lithium chromate(V) (Li3CrO4) [P212121]
functional: r²SCAN+U
ω_max: 919 cm⁻¹
highest zone-center longitudinal optical phonon frequency: 919 cm⁻¹
⟨ω_ph⟩: 413 cm⁻¹
first-moment Debye temperature: 792 K
maximum phonon gap: 177 cm⁻¹
ZPVE: 76.8 meV per atom

YPd2Sn [Fm-3m]
functional: PBEsol with spin–orbit coupling
ħω_max: 23 meV